{"formula": "CsPrTeBr2", "sg": "Cmcm", "xc": "r2SCAN+rVV10", "crystallographic density D_x [g/cm^3]": 4.84}